Within WC, Heusler TiRu2Al (Fm-3m) (on the lattice of WRu2Al) is found to have a calculated band gap of 0.00 eV.

TiRuGe (P4/nmm, no. 129) was studied in GGA-PBEsol (remark: without LO-TO splitting), where its highest optical phonon frequency at Γ equals 270 cm^-1.